Simulation summary

rhombohedral Cu3Ge4As7 in R3 by r²SCAN -> unit cell volume (hexagonal axes) 903.8 Å³, number of atoms in the cell 42
hexagonal RbSrCO3F in P-6m2 by PBEsol -> unit cell volume 115.1 Å³, number of atoms in the cell 7
rhombohedral InAl3P3Sb in R3m by HISS -> unit cell volume (hexagonal axes) 564.4 Å³, number of formula units Z 3
Ge2STe in Cm by SevenNet-0 (machine-learned potential) (remark: doubtful: it relaxed to a cell whose proportions differ from the given one's by over 8%) -> unit cell volume 213.5 Å³, number of formula units Z 2
cubic Li4Mg8Ga3Ag in Pm-3m by PBE -> unit cell volume 297.7 Å³, number of formula units Z 1
rhombohedral SnBi2 in R-3m by r²SCAN+rVV10 -> unit cell volume (hexagonal axes) 647.6 Å³, number of formula units Z 6, volume per atom 35.98 Å³
HfWS2Te2 in P3m1 by LDA -> unit cell volume 133.1 Å³, number of atoms in the cell 6, volume per atom 22.18 Å³
orthorhombic MgPb3Se2Te2 in Cmmm by PBEsol -> unit cell volume 466.2 Å³, number of atoms in the cell 16
monoclinic Ba2AuSb2 in C2/m by r²SCAN+rVV10 -> unit cell volume (Z = 4) 683.4 Å³
orthorhombic BiS2 in Cmc21 by vdW-DF-cx -> unit cell volume (Z = 8) 569.8 Å³
Ta4Ir5 in I4/mmm by PBEsol -> unit cell volume (18 atoms) 280.1 Å³
trigonal Zr4As3Te2 in P-3m1 by PBEsol -> unit cell volume (9 atoms) 203.7 Å³
tetragonal Sr2Cu2MgO2Se2 in I4/mmm by HSE06 -> unit cell volume (Z = 2) 304.0 Å³, volume per atom 16.89 Å³
triclinic C16H12N2ClF in P-1 by HSE06+D3 -> unit cell volume (Z = 2) 662.4 Å³
tetragonal Nb2Ti2BiSb in I4mm by PBEsol -> unit cell volume 238.4 Å³, number of atoms in the cell 12
Ag7Au3Al in P3m1 by r²SCAN -> unit cell volume 198.8 Å³, number of formula units Z 1
rutile GeO2 by PBE -> unit cell volume 58.54 Å³, number of atoms in the cell 6
monoclinic Eu2(SO4)F2 in C2/c by r²SCAN+rVV10 -> unit cell volume 487.4 Å³, number of atoms in the cell 36
Fe6AuSn4 in R-3m by PBEsol -> unit cell volume (hexagonal axes, 33 atoms) 511.6 Å³, volume per atom 15.50 Å³
MgAgZnGe in F-43m by PBEsol -> unit cell volume (Z = 4) 277.1 Å³
hexagonal MgAuIn in P-62m by r²SCAN+rVV10 -> unit cell volume 179.0 Å³, number of formula units Z 3, volume per atom 19.89 Å³
monoclinic SeO2 in Cc by PBEsol -> unit cell volume (Z = 4) 181.4 Å³, volume per atom 15.12 Å³
Ag3Ir in Pm-3m by PBEsol -> unit cell volume (4 atoms) 63.36 Å³, volume per atom 15.84 Å³
monoclinic KNO2 in P21/c by SevenNet-l3i5 (machine-learned potential) -> unit cell volume 305.9 Å³, number of atoms in the cell 16
triclinic SnO2 in P1 by PBEsol -> unit cell volume (Z = 4) 321.9 Å³
tetragonal CsBaCl3 in I4/mcm by r²SCAN+rVV10 -> unit cell volume 781.0 Å³, number of formula units Z 4, volume per atom 39.05 Å³
Ta2NbCo6Ga3 in Immm by MACE-MPA-0 (machine-learned potential) -> unit cell volume 312.7 Å³, number of formula units Z 2
trigonal CdBrI in P3m1 by PBE+D3(BJ) -> unit cell volume 96.46 Å³, number of formula units Z 1
tetragonal TlS in I4/mcm by MS2 -> unit cell volume 418.2 Å³, number of formula units Z 8
monoclinic Na2Bi2S3Te in Cm by PET-OMat-S (machine-learned potential) -> unit cell volume 428.3 Å³, number of atoms in the cell 16, volume per atom 26.77 Å³
orthorhombic Ga3PAs2 in Imm2 by PBE+D3 -> unit cell volume 271.1 Å³, number of formula units Z 2
BaSr2O3 in P-3m1 by r²SCAN -> unit cell volume (Z = 1) 110.9 Å³